DFT results

Crystal, Symmetry, Case, Functional, Remark, Result
orthorhombic Ga7AsSb6, Imm2, "Sn on the Sb site (SnSb) (site 3 of 3), 1 out of 12", DFT (LDA), -, theoretical E_LUMO − E_HOMO 0.000 eV
BiTaO4, P-1, "C substituting for O (site 2 of 8), 6.25% C", DFT (LDA), -, theoretical E_LUMO − E_HOMO 0.416 eV
MnCaCl6, -, "neutral Ca monovacancy (VCa) in a sheet, 32-atom supercell", DFT-HSE06, -, theoretical E_LUMO − E_HOMO 0.346 eV; total spin moment m_s of the cell 12 μ_B; maximum spin magnetic moment on a single atom 3.042 μ_B
trigonal Sn2TiZr2Se10, P3m1, "Al on the Sn site (AlSn) (site 1 of 2), 1 out of 6", DFT (LDA), -, theoretical E_LUMO − E_HOMO 0.000 eV
tetragonal tantalum phosphide, I41md, "Mn on the Ta site (MnTa), with 10% manganese", optB88-vdW, -, theoretical E_LUMO − E_HOMO 0.000 eV
trigonal HgSnS2, P3m1, "Br on the S site (BrS) (site 1 of 2), 1 out of 18", optB86b-vdW, -, theoretical E_LUMO − E_HOMO 0.000 eV
trigonal SnMgYb, P31m, -, SCAN, 4f levels left out, theoretical E_LUMO − E_HOMO 0.000 eV
hexagonal silica, P6322, "Br on the O site (BrO) (site 1 of 2), 1 out of 24", DD-r2SCANH, -, theoretical E_LUMO − E_HOMO 4.555 eV; total spin moment m_s of the cell 1 μ_B; maximum spin magnetic moment on a single atom 0.202 μ_B
rhombohedral AlIn6As6Sb, R3m, -, r2SCAN+rVV10, -, theoretical E_LUMO − E_HOMO 0.000 eV
tetragonal InSc3Y2N6, P4mm, "Cd on the In site (CdIn), 1 out of 4", DFT (LDA), -, theoretical E_LUMO − E_HOMO 0.000 eV
Cd3Zn4O7, R3m, "neutral Cd vacancy (site 2 of 3), 42-atom cell", r2SCAN+rVV10, -, theoretical E_LUMO − E_HOMO 0.000 eV
monoclinic Sn4SeTe3, P2/c, "neutral Te monovacancy (VTe) (site 3 of 3), 32-atom supercell", DFT (LDA), -, theoretical E_LUMO − E_HOMO 0.000 eV
tetragonal Ir5Sc4Y, P4/mmm, -, DFT-PBEsol, -, theoretical E_LUMO − E_HOMO 0.000 eV
cubic Al2Nb3C, P4132, "Mn on the Nb site (MnNb), 1 out of 12", HSEsol, "doubtful: the moment doesn't fit the electron count, so bands are partly filled on this k-mesh", theoretical E_LUMO − E_HOMO 0.000 eV; total spin moment m_s of the cell 3 μ_B; maximum spin magnetic moment on a single atom 3.691 μ_B
monoclinic Ge7Si, Pm, "neutral Ge monovacancy (VGe) (site 12 of 14), 64-atom supercell", DFT-HSE06, -, theoretical E_LUMO − E_HOMO 0.000 eV
trigonal In4N3As, P3m1, "neutral N monovacancy (VN) (site 1 of 3), 32-atom supercell", DFT-HSE06, -, theoretical E_LUMO − E_HOMO 0.000 eV